## O1 U1 (Fm-3m, #225)
PBE+D3 results
cell volume (Z = 4): 112.2 Å³

## β-W-type Nb$_{3}$In
SevenNet-l3i5 (machine-learned potential) results
cell volume (Z = 2): 152.3 Å³

## Ca3MgO4 (Pmmm)
DFT-r2SCAN results
cell volume (Z = 1): 102.6 Å³

## C$_{6}$H$_{12}$N$_{4}$O$_{8}$Si (P-1, #2)
MACE-MPA-0+D3(BJ) (machine-learned potential) results
remark: doubtful: it relaxed to a cell whose proportions differ from the given one's by over 8%
cell volume (Z = 2): 677.7 Å³

## O6 Pt3 Zn1 (Cmmm, #65)
DFT-PBEsol results
cell volume (Z = 2): 222.3 Å³
volume per atom: 11.11 Å³

## Ag1 Cu1 Zr4 (Cmmm, #65)
DFT-PBEsol results
cell volume: 236.5 Å³
number of atoms in the cell: 12

## Cu3 Ge1 N1 (Pm-3m, #221)
DFT-PBEsol results
cell volume (5 atoms): 61.11 Å³

## Li4 Np3 Se8 (R-3m, #166)
r²SCAN+rVV10 results
cell volume (hexagonal axes, 45 atoms): 1161 Å³

## Gd2 O7 Si2 (C2/m, #12)
DFT-r2SCAN results
cell volume: 296.0 Å³
number of atoms in the cell: 22

## rock-salt ZrN (Fm-3m, #225)
DFT-PBE results
cell volume: 96.36 Å³
number of formula units Z: 4
volume per atom: 12.04 Å³

## tetragonal zircon BiVO$_{4}$
DFT-r2SCAN results
cell volume (24 atoms): 343.6 Å³

## Ag2 As1 O6 Ru1 (P-1, #2)
DFT-r2SCAN results
cell volume: 271.8 Å³
number of atoms in the cell: 20

## Ca4IrO6 (R-3c)
DFT-r2SCAN results
cell volume (hexagonal axes, 66 atoms): 839.5 Å³

## B2 Ga1 N2 P1 (I-4m2, #119)
DFT (LDA) results
cell volume (Z = 2): 112.1 Å³

## Ba1 La3 (R-3m, #166)
PET-OMAD-S (machine-learned potential) results
cell volume (hexagonal axes): 457.4 Å³
number of formula units Z: 3
volume per atom: 38.12 Å³

## I2 Np1 Se2 (C2/m, #12)
r²SCAN+rVV10 results
cell volume: 718.6 Å³
number of formula units Z: 4

## TiVMoCo (F-43m)
DFT-r2SCAN results
cell volume (Z = 4): 215.6 Å³

## Al1 Au4 Cr1 (Pmmm, #47)
DFT-r2SCAN results
cell volume: 99.72 Å³
number of formula units Z: 1

## Ga1 O1 P1 S3 (P1, #1)
DFT (LDA) results
cell volume (6 atoms): 117.0 Å³
volume per atom: 19.50 Å³

## Ni1 O1 Zr3 (Cmcm, #63)
DFT-HSE06 results
cell volume: 318.2 Å³
number of atoms in the cell: 20

## MoNb7N8 (Pmmm)
MACE-MPA-0 (machine-learned potential) results
cell volume: 175.9 Å³
number of formula units Z: 1
volume per atom: 10.99 Å³

## Hg5 Se2 Te4 Zn1 (P3m1, #156)
vdW-DF3-opt2 results
cell volume: 391.1 Å³
number of atoms in the cell: 12

## Ge2 La5 Sn1 (I4/mcm, #140)
DFT-r2SCAN results
cell volume: 1011 Å³
number of atoms in the cell: 32

## Cl6 Na1 Rb2 Tl3 (C2/m, #12)
r²SCAN+rVV10 results
cell volume (24 atoms): 747.1 Å³